First-principles data

CsCl-type HfRh / r²SCAN / unit-cell volume (2 atoms) 34.34 Å³ / volume per atom 17.17 Å³
ordered Sn<sub>2.5</sub>Ge<sub>0.5</sub>N<sub>4</sub> (Pm) / PET-MAD-S 1.6+D3(BJ) (machine-learned potential) / unit-cell volume (14 atoms) 219.3 Å³
In<sub>4</sub>PtSr (Cmcm) / r2SCAN+rVV10 / unit-cell volume (24 atoms) 580.1 Å³
Ge<sub>2</sub>LaMnPt (P4/nmm) / PBE / unit-cell volume 194.5 Å³ / number of formula units Z 2
In<sub>2</sub>PbS<sub>4</sub> (C2/m) / r²SCAN / unit-cell volume 351.3 Å³ / number of formula units Z 2
MgCu2Au8 (C2/m) / r²SCAN / unit-cell volume 361.2 Å³ / number of atoms in the cell 22
GeKLaSe<sub>4</sub> (P2<sub>1</sub>) / r2SCAN+rVV10 / unit-cell volume (Z = 2) 412.0 Å³
Nb6Pt3CuNi2 (C2/m) / r²SCAN / unit-cell volume (Z = 2) 366.7 Å³ / volume per atom 15.28 Å³
Ru<sub>3</sub>Si<sub>2</sub>Zr (P6/mmm) / r²SCAN / unit-cell volume 91.41 Å³ / number of atoms in the cell 6
AgBr<sub>3</sub>Cl<sub>3</sub>Cs<sub>2</sub>In (Cmmm) / r²SCAN / unit-cell volume 1290 Å³ / number of formula units Z 4 / volume per atom 32.24 Å³
MoSiV (P-62m) / r²SCAN / unit-cell volume (9 atoms) 123.1 Å³ / volume per atom 13.68 Å³
lead selenide (Pm-3m) / rSCAN / unit-cell volume (Z = 1) 52.84 Å³
MoNb<sub>2</sub>S<sub>6</sub> (Cm) / rVV10 / unit-cell volume (18 atoms) 349.3 Å³ / volume per atom 19.41 Å³
HgSTe<sub>4</sub>Zn<sub>4</sub> (I-4) / HSE06 / unit-cell volume 559.8 Å³ / number of atoms in the cell 20 / volume per atom 27.99 Å³
As<sub>2</sub>In<sub>4</sub>PSb (I-4) / AM05 / unit-cell volume 466.7 Å³ / number of formula units Z 2
IrNbPtRh (Pmmm) / HSE03 / unit-cell volume 59.02 Å³ / number of atoms in the cell 4
alpha-molybdenum digermanide / r²SCAN / unit-cell volume (Z = 4) 188.4 Å³
AlIn<sub>4</sub>P<sub>4</sub>Sb (I-4m2) / PET-OMat-S (machine-learned potential) / unit-cell volume 538.7 Å³ / number of formula units Z 2 / volume per atom 26.94 Å³
LaNaSe<sub>2</sub> (R-3m) / PBEsol / unit-cell volume (hexagonal axes, 12 atoms) 332.1 Å³
Mo<sub>2</sub>Si (I4/mcm) / r²SCAN / unit-cell volume 173.2 Å³ / number of formula units Z 4 / volume per atom 14.43 Å³
cubic La2O3 (Ia-3) / PBEsol / unit-cell volume (Z = 16) 1434 Å³
InMg<sub>6</sub>Sn (P4/mmm) / rMS-RPBEl / unit-cell volume (Z = 1) 183.9 Å³
CoFeGaRh (F-43m) / r²SCAN / unit-cell volume (Z = 4) 201.4 Å³
AlSe<sub>2</sub>Tl (I-4m2) / HSE06+D3 / unit-cell volume (8 atoms) 199.1 Å³
NbRh<sub>2</sub>Zn (Fm-3m) / r²SCAN / unit-cell volume 234.2 Å³ / number of formula units Z 4 / volume per atom 14.64 Å³
ordered ZnS<sub>0.5</sub>Se<sub>0.5</sub> (I-42d) / Stillinger-Weber (force field) / unit-cell volume (16 atoms) 343.7 Å³
Pd3In (P63/mmc) / PET-MAD-S 1.6 (machine-learned potential) / unit-cell volume 128.1 Å³ / number of atoms in the cell 8
C<sub>7</sub>S<sub>8</sub>V<sub>4</sub> (P-3) / r²SCAN / unit-cell volume (Z = 2) 589.8 Å³ / volume per atom 15.52 Å³
BBi<sub>6</sub>Ti<sub>10</sub> (P-31m) / r²SCAN / unit-cell volume 327.6 Å³ / number of atoms in the cell 17 / volume per atom 19.27 Å³
Bi2O2Se (I4/mmm) / PBEsol / unit-cell volume 181.9 Å³ / number of formula units Z 2
As<sub>3</sub>CsZr<sub>2</sub> (P-3m1) / r²SCAN / unit-cell volume 156.7 Å³ / number of formula units Z 1
WCl5 (C2/c) / r2SCAN+U+rVV10 / unit-cell volume 595.0 Å³ / number of atoms in the cell 24